{"compound": "Na₂ZnGeO₄", "space_group": "Pc, no. 7", "system": "at 600 kelvin", "method": "r2SCAN meta-GGA", "lattice thermal conductivity along the a axis within a single 100 nm grain [W m⁻¹ K⁻¹]": 2.7, "intragrain lattice thermal conductivity along b for a grain size of 100 nm [W m⁻¹ K⁻¹]": 2.0, "intragrain lattice thermal conductivity along c for a grain size of 100 nm [W m⁻¹ K⁻¹]": 2.9}
{"compound": "SrAs₂O₆", "space_group": "P-31m, no. 162", "system": "at 300 kelvin", "method": "r2SCAN meta-GGA", "lattice thermal conductivity along the a axis within a single 100 nm grain [W m⁻¹ K⁻¹]": 12, "intragrain lattice thermal conductivity along b for a grain size of 100 nm [W m⁻¹ K⁻¹]": 12, "intragrain lattice thermal conductivity along c for a grain size of 100 nm [W m⁻¹ K⁻¹]": 4.2}
{"compound": "lanthanum gold oxide LaAuO₃", "space_group": "Pbcm, no. 57", "system": "at 300 kelvin", "method": "r2SCAN meta-GGA", "lattice thermal conductivity along the a axis within a single 100 nm grain [W m⁻¹ K⁻¹]": 3.2, "intragrain lattice thermal conductivity along b for a grain size of 100 nm [W m⁻¹ K⁻¹]": 3.8, "intragrain lattice thermal conductivity along c for a grain size of 100 nm [W m⁻¹ K⁻¹]": 6.7}
{"compound": "strontium titanium nitride SrTiN₂", "space_group": "P4/nmm, no. 129", "system": "at 300 kelvin", "method": "r2SCAN meta-GGA", "lattice thermal conductivity along the a axis within a single 100 nm grain [W m⁻¹ K⁻¹]": 8.0, "intragrain lattice thermal conductivity along b for a grain size of 100 nm [W m⁻¹ K⁻¹]": 8.0, "intragrain lattice thermal conductivity along c for a grain size of 100 nm [W m⁻¹ K⁻¹]": 5.8}
{"compound": "magnesium cobalt vanadium oxide Mg₁₄CoVO₁₆", "space_group": "P4/mmm, no. 123", "system": "at 600 kelvin", "method": "r2SCAN+U", "lattice thermal conductivity along the a axis within a single 100 nm grain [W m⁻¹ K⁻¹]": 8.3, "intragrain lattice thermal conductivity along b for a grain size of 100 nm [W m⁻¹ K⁻¹]": 8.3, "intragrain lattice thermal conductivity along c for a grain size of 100 nm [W m⁻¹ K⁻¹]": 9.3}
{"compound": "BiVO(PO4)", "space_group": "P-1", "system": "at 600 K", "method": "r2SCAN+U", "lattice thermal conductivity along the a axis within a single 100 nm grain [W m⁻¹ K⁻¹]": 1.9, "intragrain lattice thermal conductivity along b for a grain size of 100 nm [W m⁻¹ K⁻¹]": 2.2, "intragrain lattice thermal conductivity along c for a grain size of 100 nm [W m⁻¹ K⁻¹]": 2.1}
{"compound": "Na₂SiO₃", "space_group": "Cmc2₁, no. 36", "system": "at 300 kelvin", "method": "r2SCAN meta-GGA", "lattice thermal conductivity along the a axis within a single 100 nm grain [W m⁻¹ K⁻¹]": 3.3, "intragrain lattice thermal conductivity along b for a grain size of 100 nm [W m⁻¹ K⁻¹]": 3.6, "intragrain lattice thermal conductivity along c for a grain size of 100 nm [W m⁻¹ K⁻¹]": 5.8}
{"compound": "zinc titanium nitride ZnTiN₂", "space_group": "Pna2₁, no. 33", "system": "at 300 kelvin", "method": "r2SCAN meta-GGA", "lattice thermal conductivity along the a axis within a single 100 nm grain [W m⁻¹ K⁻¹]": 9.1, "intragrain lattice thermal conductivity along b for a grain size of 100 nm [W m⁻¹ K⁻¹]": 8.9, "intragrain lattice thermal conductivity along c for a grain size of 100 nm [W m⁻¹ K⁻¹]": 10}
{"compound": "Co3V2O8", "space_group": "Cmc21", "system": "at 300 K", "method": "r2SCAN+U", "lattice thermal conductivity along the a axis within a single 100 nm grain [W m⁻¹ K⁻¹]": 4.5, "intragrain lattice thermal conductivity along b for a grain size of 100 nm [W m⁻¹ K⁻¹]": 3.6, "intragrain lattice thermal conductivity along c for a grain size of 100 nm [W m⁻¹ K⁻¹]": 4.7}
{"compound": "barium nickel tin oxide Ba₃NiSn₂O₉", "space_group": "P-3m1, no. 164", "system": "at 300 kelvin", "method": "r2SCAN+U", "lattice thermal conductivity along the a axis within a single 100 nm grain [W m⁻¹ K⁻¹]": 2.9, "intragrain lattice thermal conductivity along b for a grain size of 100 nm [W m⁻¹ K⁻¹]": 2.9, "intragrain lattice thermal conductivity along c for a grain size of 100 nm [W m⁻¹ K⁻¹]": 2.5}
{"compound": "Ba₂CuO₂Br", "space_group": "R-3m, no. 166", "system": "at 300 kelvin", "method": "r2SCAN+rVV10", "lattice thermal conductivity along the a axis within a single 100 nm grain [W m⁻¹ K⁻¹]": 3.7, "intragrain lattice thermal conductivity along b for a grain size of 100 nm [W m⁻¹ K⁻¹]": 3.7, "intragrain lattice thermal conductivity along c for a grain size of 100 nm [W m⁻¹ K⁻¹]": 2.9}
{"compound": "zinc tungsten nitride Zn₃WN₄", "space_group": "I-42m, no. 121", "system": "at 300 kelvin", "method": "r2SCAN meta-GGA", "lattice thermal conductivity along the a axis within a single 100 nm grain [W m⁻¹ K⁻¹]": 17, "intragrain lattice thermal conductivity along b for a grain size of 100 nm [W m⁻¹ K⁻¹]": 17, "intragrain lattice thermal conductivity along c for a grain size of 100 nm [W m⁻¹ K⁻¹]": 15}
{"compound": "magnesium ruthenium oxide MgRu₂O₆", "space_group": "P-31m, no. 162", "system": "at 600 kelvin", "method": "r2SCAN meta-GGA", "lattice thermal conductivity along the a axis within a single 100 nm grain [W m⁻¹ K⁻¹]": 2.5, "intragrain lattice thermal conductivity along b for a grain size of 100 nm [W m⁻¹ K⁻¹]": 2.5, "intragrain lattice thermal conductivity along c for a grain size of 100 nm [W m⁻¹ K⁻¹]": 1.6}
{"compound": "lithium gallium aluminum selenide Li₂GaAlSe₄", "space_group": "I-4, no. 82", "system": "at 600 kelvin", "method": "r2SCAN meta-GGA", "lattice thermal conductivity along the a axis within a single 100 nm grain [W m⁻¹ K⁻¹]": 2.5, "intragrain lattice thermal conductivity along b for a grain size of 100 nm [W m⁻¹ K⁻¹]": 2.5, "intragrain lattice thermal conductivity along c for a grain size of 100 nm [W m⁻¹ K⁻¹]": 3.3}
{"compound": "omeiite (OsAs2)", "space_group": "Pnnm", "system": "at 300 K", "method": "r2SCAN meta-GGA", "lattice thermal conductivity along the a axis within a single 100 nm grain [W m⁻¹ K⁻¹]": 14, "intragrain lattice thermal conductivity along b for a grain size of 100 nm [W m⁻¹ K⁻¹]": 16, "intragrain lattice thermal conductivity along c for a grain size of 100 nm [W m⁻¹ K⁻¹]": 18}
{"compound": "YScO₂(O₂)", "space_group": "Cm, no. 8", "system": "at 600 kelvin", "method": "r2SCAN meta-GGA", "lattice thermal conductivity along the a axis within a single 100 nm grain [W m⁻¹ K⁻¹]": 5.3, "intragrain lattice thermal conductivity along b for a grain size of 100 nm [W m⁻¹ K⁻¹]": 4.5, "intragrain lattice thermal conductivity along c for a grain size of 100 nm [W m⁻¹ K⁻¹]": 4.0}
{"compound": "gallium aluminum antimonide Ga₄AlSb₅", "space_group": "R3m, no. 160", "system": "at 600 kelvin", "method": "r2SCAN+rVV10", "lattice thermal conductivity along the a axis within a single 100 nm grain [W m⁻¹ K⁻¹]": 6.2, "intragrain lattice thermal conductivity along b for a grain size of 100 nm [W m⁻¹ K⁻¹]": 6.2, "intragrain lattice thermal conductivity along c for a grain size of 100 nm [W m⁻¹ K⁻¹]": 3.9}
{"compound": "MnV(PO₄)₂F₂", "space_group": "P-1, no. 2", "system": "at 300 kelvin", "method": "r2SCAN+U", "lattice thermal conductivity along the a axis within a single 100 nm grain [W m⁻¹ K⁻¹]": 5.6, "intragrain lattice thermal conductivity along b for a grain size of 100 nm [W m⁻¹ K⁻¹]": 4.8, "intragrain lattice thermal conductivity along c for a grain size of 100 nm [W m⁻¹ K⁻¹]": 4.9}
{"compound": "FeTa2O6", "space_group": "P42/mnm", "system": "at 300 K", "method": "r2SCAN+U", "lattice thermal conductivity along the a axis within a single 100 nm grain [W m⁻¹ K⁻¹]": 5.0, "intragrain lattice thermal conductivity along b for a grain size of 100 nm [W m⁻¹ K⁻¹]": 5.0, "intragrain lattice thermal conductivity along c for a grain size of 100 nm [W m⁻¹ K⁻¹]": 3.7}
{"compound": "BaPt(AsO₄)₂", "space_group": "P-3, no. 147", "system": "at 300 kelvin", "method": "r2SCAN meta-GGA", "lattice thermal conductivity along the a axis within a single 100 nm grain [W m⁻¹ K⁻¹]": 2.0, "intragrain lattice thermal conductivity along b for a grain size of 100 nm [W m⁻¹ K⁻¹]": 2.0, "intragrain lattice thermal conductivity along c for a grain size of 100 nm [W m⁻¹ K⁻¹]": 1.1}
{"compound": "Ca₄BiAsO", "space_group": "I4mm, no. 107", "system": "at 600 kelvin", "method": "r2SCAN meta-GGA", "lattice thermal conductivity along the a axis within a single 100 nm grain [W m⁻¹ K⁻¹]": 1.4, "intragrain lattice thermal conductivity along b for a grain size of 100 nm [W m⁻¹ K⁻¹]": 1.4, "intragrain lattice thermal conductivity along c for a grain size of 100 nm [W m⁻¹ K⁻¹]": 0.83}
{"compound": "double perovskite Bi₂FeCrO₆", "system": "at 300 kelvin", "method": "r2SCAN+U", "lattice thermal conductivity along the a axis within a single 100 nm grain [W m⁻¹ K⁻¹]": 2.5, "intragrain lattice thermal conductivity along b for a grain size of 100 nm [W m⁻¹ K⁻¹]": 2.5, "intragrain lattice thermal conductivity along c for a grain size of 100 nm [W m⁻¹ K⁻¹]": 2.2}
{"compound": "lithium vanadium oxide Li₃VO₄", "space_group": "Pmn2₁, no. 31", "system": "at 300 kelvin", "method": "r2SCAN meta-GGA", "lattice thermal conductivity along the a axis within a single 100 nm grain [W m⁻¹ K⁻¹]": 11, "intragrain lattice thermal conductivity along b for a grain size of 100 nm [W m⁻¹ K⁻¹]": 7.7, "intragrain lattice thermal conductivity along c for a grain size of 100 nm [W m⁻¹ K⁻¹]": 13}
{"compound": "inverse spinel CuGa₂O₄", "space_group": "Imma, no. 74", "system": "at 600 kelvin", "method": "r2SCAN meta-GGA", "lattice thermal conductivity along the a axis within a single 100 nm grain [W m⁻¹ K⁻¹]": 7.0, "intragrain lattice thermal conductivity along b for a grain size of 100 nm [W m⁻¹ K⁻¹]": 7.8, "intragrain lattice thermal conductivity along c for a grain size of 100 nm [W m⁻¹ K⁻¹]": 4.3}